NiAs-type cobalt monoantimonide (P6_3/mmc, hexagonal)
functional: r²SCAN
unit cell volume: 66.92 Å³
number of formula units Z: 2

BN (F-43m)
functional: PET-MAD-S 1.6 (machine-learned potential)
unit-cell volume: 46.84 Å³
number of atoms in the cell: 8
volume per atom: 5.856 Å³